First-principles data

formula	symmetry	case	theory	remark	result
Ba1 In2 Se2	#166	-	r²SCAN+rVV10	-	E_f -1.16 eV/atom
beta-NaFeO2-type lithium gallium sulfide	-	-	r²SCAN	-	ωLO,max 443 cm⁻¹
Hg2AgAlS4	I-42m	-	PBEsol	-	c33 76.84 GPa; c44 24.38 GPa; ν_VRH 0.376; aggregate compressional wave velocity VP 3.880 km s⁻¹; polycrystalline shear wave velocity 1.730 km s⁻¹; θD^el 204.4 K
Ge2 Ir1 Rh1	#31	-	r²SCAN	-	incompressibility 177 GPa
Ag2 Al1 Zn4	#166	-	r²SCAN	-	average volume of silver atoms by Bader partitioning 17.8 Å³; average volume of zinc atoms by Bader partitioning 15.4 Å³; average volume of aluminum atoms by Bader partitioning 13.7 Å³
Ti3TaIr2	P4/mmm	-	r²SCAN	-	bare intraband plasma frequency ħω_p 4.23 eV; unscreened plasma energy (minimum over polarisation directions) 2.28 eV; lowest plasmon energy 11.84 eV; αs (opaque sample) 40 %; visible transmittance T_vis at a film thickness of 10 nm 23 %; width of the photon-energy range with hyperbolic dispersion 0.00 eV
Ga1 La1 Ru1	#62	-	r²SCAN	-	La-site Vzz 6.21 ×10²¹ V/m²; (Vxx − Vyy)/Vzz at the La site 0.96; magnitude of the La quadrupole coupling constant 30.9 MHz; max. NQR freq. (La) 5.96 MHz; Ru-site Vzz -7.42 ×10²¹ V/m²; (Vxx − Vyy)/Vzz at the Ru site 0.35
Cr1 S2 Sr1	#129	using the BaCrS2 cell parameters	r²SCAN	-	mean density of states in a window of roughly ±0.2 eV centred on EF 0.161 states/eV per atom; spin polarization P close to the Fermi level 100 %; largest on-site spin moment 3.680 μ_B
Cs1 F6 K2 Pu1	#146	-	r²SCAN	-	E_f -3.40 eV/atom
Ca1 Ga4	#12	-	r²SCAN	-	position of the reflectivity dip 630 nm; R_min at the reflectivity dip 57 %
Cd4 Se3 Te1	#160	holes in the valence band	r²SCAN + SOC	The undoped crystal's own electrons and holes change the coefficient by 10 μV/K or more up to 10¹⁹ per cm³ at 600 K and up to 10¹⁹ at 900 K, and the second set's often at heavier doping and lower temperature too. Those values, of which some even have their sign reversed, hang on the gap, and on giving electrons and holes the same relaxation time. r2SCAN usually makes a gap too narrow. HSE06 gives these bands a gap of 0.63 eV	maximum PF/τ at 900 K with a Seebeck coefficient of at least 100 μV/K in magnitude 7.7 ×10¹⁰ W/(m K² s)
Cs2Cu2VTe4	C222	-	r²SCAN+rVV10	-	magnitude of the V spin magnetic moment with spin-orbit coupling 1.45 μ_B; total spin magnetic moment with spin-orbit coupling 1.02 μB per formula unit
TiRhIr4	Cmmm	-	r²SCAN	-	imaginary part of the interband dielectric function at 0.5 eV 118; imaginary part of the interband dielectric function at 0.75 eV 88; imaginary part of the interband dielectric function at 1 eV 61; imaginary part of the interband dielectric function at 1.25 eV 48; imaginary part of the interband dielectric function at 1.5 eV 49; imaginary part of the interband dielectric function at 2 eV 42
Au1 Br8 Te1	#2	-	r²SCAN+rVV10	-	conduction-band effective mass at 5° from the a axis 0.74 mₑ; electron effective mass at 24° from the b axis 2.0 mₑ; conduction-band effective mass at 21° from [01−1] 16 mₑ
Ge2 La2 Lu2 O1	#139	-	PBEsol	without LO-TO splitting	highest phonon wavenumber at q = 0 (without LO–TO splitting) 433 cm⁻¹
Co1 In8 Sc2	#123	-	GAM	-	mean density of states in a window of roughly ±0.4 eV centred on EF 0.487 states/eV per atom
Al1 O6 Y3	#36	-	MPB, on r²SCAN with the gap of HSE06	-	shortest wavelength with anomalous dispersion in a waveguide 567 nm
a-SiAlHfOxNy (Si:Al:Hf = 40:31:29, O:N = 74:26)	-	-	r²SCAN+rVV10	a learned potential made the glass	Cahill-Pohl minimum thermal conductivity at 300 K 1.1 W/m·K; Cahill-Pohl lower limit to the thermal conductivity at high T 1.3 W/m·K; longitudinal wave velocity 5.73 km s⁻¹; shear wave velocity 3.19 km s⁻¹
ScV2MoC3H	#160	-	r²SCAN	-	E_f -0.47 eV/atom
WTi2S2Se4	Cm	-	PBEsol	-	mean density of states in a window of roughly ±0.2 eV centred on EF 0.501 states/eV per atom
Sr2AlNbO6 (strontium aluminum niobate)	#225	-	r²SCAN	-	band gap temperature coefficient near 300 K at fixed lattice (r2SCAN phonons) -0.380 meV/K
Nb2 Os1 Pt1 Sn2	#122	-	r²SCAN	-	4d-projected electron count per Nb site in the occupied bands 4.1; centroid of the occupied Nb 4d PDOS (E_VBM = 0) -2.14 eV; 5d-projected electron count per Os site in the occupied bands 7.1; centroid of the occupied Os 5d PDOS (E_VBM = 0) -2.39 eV; 5d-projected electron count per Pt site in the occupied bands 8.8; centroid of the occupied Pt 5d PDOS (E_VBM = 0) -4.17 eV
Mn2Hg5	P4/mbm	(100) surface, 4.9 Å film	HSEsol	doubtful: it includes the strain energy of another functional's geometry	surface energy σ 0.66 J m⁻²
cubic perovskite SrCoO3	Pm-3m	-	r²SCAN	-	second-highest principal plasma energy divided by the highest 1; flat-surface absorptance averaged over the solar spectrum 42 %; visible light transmittance of a film 200 nm thick 0.00 %; plasmonic FOM (−Re ε/Im ε) at 555 nm 0.95; reflectivity R(λ = 555 nm) 56 %; variation of reflectance R with polarisation at 555 nm 0 points